According to G₀W₀@r²SCAN, monoclinic hafnium tritelluride (space group P21/m) has a quasiparticle band narrowing at the Fermi energy (G₀W₀ on top of r²SCAN) of -9 %, a r2SCAN+G0W0 occupied QP bandwidth of 6.03 eV and a G0W0 quasiparticle weight at the Fermi level (r2SCAN starting point) of 0.71.
At the r²SCAN+rVV10 level, monoclinic Na2H2P2O7·6H2O (space group C2/c) shows a main component Vzz of the EFG tensor at Na of 0.32 ×10²¹ V/m², an asymmetry parameter η of the Na EFG tensor of 0.37, a size of the Na NMR quadrupolar coupling CQ of 0.804 MHz, a highest Na NQR frequency of 0.411 MHz, a main component Vzz of the EFG tensor at P of 5.54 ×10²¹ V/m² and an asymmetry parameter η of the P EFG tensor of 0.92.